First-principles data

crystal	space group	case	method	remark	result
LaMnC	P4/nmm	-	r2SCAN+rVV10	-	plasma frequency along a 3.51 eV; plasma frequency along b 3.51 eV; plasma frequency along c 2.42 eV; highest plasma frequency of any direction 3.51 eV; excess of the majority spin's squared plasma frequency over the minority's -2.3 eV²
ordered MgGa1.5Al0.5O4	C2/m	point defect V(Ga)^0 (6-fold site), supercell size: 28 atoms	revTPSS	-	calculated widest gap near the Fermi level 2.616 eV; calculated gap between filled and empty levels 0.000 eV
Ti4AuInC2	P-6m2	-	r2SCAN	-	calculated band gap with spin-orbit coupling 0.00 eV
CuMg4O5	I4/mmm	-	r2SCAN	-	net magnetic moment 0.10 μB per atom
Y6CoSe5	C2/m	-	HSE06	-	calculated gap of one spin 0.87 eV
Y3MgAg4	P4/mmm	-	r2SCAN	-	shear modulus 22.2 GPa; Young's modulus 60.1 GPa; Poisson ratio 0.36; density 6.65 g/cm³; hydrostatic bulk modulus 69.1 GPa; universal anisotropy index 0.31
BiScO3 (bismuth scandate)	R3c	point defect H(i), under the most favorable growth conditions for the defect	r2SCAN with HSE06 band edges	-	formation energy with Fermi level in mid gap 0.72 eV
Nb3CrMn2	P4/mmm	-	r2SCAN	metallic, and in good metals electrons carry most of the heat	bulk over shear modulus 2.25; longitudinal sound speed 6.34 km/s; transverse sound speed 3.35 km/s; mean sound speed 3.75 km/s; Debye temperature 458 K; minimum lattice thermal conductivity 1.2 W/(m K)
Mg2Pt2Ga	Immm	(112) surface	r2SCAN	-	surface energy 1.15 J/m²
Ti5TaIn2	I4/mmm	-	r2SCAN	-	field gradient Vzz (Ta) 28.5 ×10²¹ V/m²; field gradient's asymmetry (Ta) 0.00; quadrupole coupling size (Ta) 2182 MHz; highest NQR line (Ta) 468 MHz; field gradient Vzz (In) -8.20 ×10²¹ V/m²; field gradient's asymmetry (In) 0.00
V6NiSi	Pm-3	-	r2SCAN	-	interband ε2 (3 eV) 18; interband ε2 (5 eV) 11
TaZn2Ga	P4/mmm	-	r2SCAN	-	mean Bader charge (Ta) 0.80 e; mean Bader charge (Zn) -0.21 e; mean Bader charge (Ga) -0.37 e
YCuTe2	P3m1	-	r2SCAN+rVV10 and r2SCAN	signs depend on the cell's orientation	piezoelectric stress coefficient (e15) -0.19 C/m²; piezoelectric stress coefficient (e22) 0.08 C/m²; piezoelectric stress coefficient (e31) -0.10 C/m²; piezoelectric stress coefficient (e33) -0.27 C/m²
AgOCN	P21/m	holes	HSE06 with spin–orbit coupling	-	highest power factor over relaxation time (300 K) 14 ×10¹⁰ W/(m K² s); highest power factor over relaxation time (600 K) 32 ×10¹⁰ W/(m K² s); highest power factor over relaxation time (900 K) 46 ×10¹⁰ W/(m K² s)
bilayer TiSiTe	-	-	r2SCAN+rVV10	-	normal stiffness 46.4 GPa/nm; shear stiffness 29.2 GPa/nm; gap between the layers' outermost nuclei 3.08 Å
Ni6In2C	Fm-3m	(111) surface, thickness t = 17.3 Å	LDA	doubtful: it includes the strain energy of another functional's geometry	surface energy 1.70 J/m²